Calculated properties

Ti2Co2SiGe (space group Pmc21, #26), Pmc21 order with 25% unlike pairs
functional: HSE06 hybrid DFT
density of states within about 0.4 eV of the Fermi energy: 0.503 states/eV per atom

CaMgCu (space group P21/c, #14), lithium atom occupying a magnesium lattice site (Li_Mg), 1 in 8
functional: r2SCAN meta-GGA
density of states within about 0.4 eV of the Fermi energy: 0.524 states/eV per atom

Al2C (space group P63/mmc, #194), neutral aluminum antisite on the carbon site (Al_C), 54-atom cell
functional: r2SCAN meta-GGA
density of states within about 0.4 eV of the Fermi energy: 0.149 states/eV per atom

Cu2Al3 (space group P-3m1, #164), hafnium atom occupying a copper lattice site (Hf_Cu), 1 in 12
functional: BLYP
density of states within about 0.4 eV of the Fermi energy: 0.291 states/eV per atom

Sc2Al (space group P63/mmc), Ga substituting for Al, 1 in 12
functional: SCAN
density of states within about 0.4 eV of the Fermi energy: 1.036 states/eV per atom

Zr6PdTe2 (space group P31m, #157), neutral palladium antisite on the zirconium site (Pd_Zr) (12-fold site), 27-atom cell
functional: r2SCAN+SOC
density of states within about 0.4 eV of the Fermi energy: 0.661 states/eV per atom

Pt5Pd2Zn (space group Pbam, #55)
functional: r2SCAN meta-GGA
density of states within about 0.4 eV of the Fermi energy: 1.042 states/eV per atom

Mn2IrCo2NiGa2 (space group P-4m2, #115), iron atom occupying a cobalt lattice site (Fe_Co) (site 1 of 2), 1 in 8
functional: DFT (PBEsol)
density of states within about 0.4 eV of the Fermi energy: 0.570 states/eV per atom
near-EF spin polarization: 36.68 %
net magnetic moment of the simulation cell (spin only): 34.79 μ_B
highest spin magnetic moment among all atomic sites: 3.055 μ_B

TiV5 (space group C2/m, #12), zirconium atom occupying a titanium lattice site (Zr_Ti), 1 in 4
functional: r2SCAN+D3(BJ)-ATM
density of states within about 0.4 eV of the Fermi energy: 1.486 states/eV per atom

IrRh5Pt4 (space group P4/mmm, #123)
functional: SCAN
density of states within about 0.4 eV of the Fermi energy: 1.339 states/eV per atom

CsV2S2O (space group P4/mmm), Mn substituting for V, 1 in 8
functional: r2SCAN+rVV10
density of states within about 0.4 eV of the Fermi energy: 0.256 states/eV per atom
near-EF spin polarization: -18.85 %
net magnetic moment of the simulation cell (spin only): 1.974 μ_B
highest spin magnetic moment among all atomic sites: 4.033 μ_B

Ti2Pt3Ni3 (space group Pmmm, #47), manganese atom occupying a titanium lattice site (Mn_Ti), 1 in 8
functional: r2SCAN meta-GGA
density of states within about 0.4 eV of the Fermi energy: 0.400 states/eV per atom
near-EF spin polarization: -13.66 %
net magnetic moment of the simulation cell (spin only): 5.687 μ_B
highest spin magnetic moment among all atomic sites: 4.157 μ_B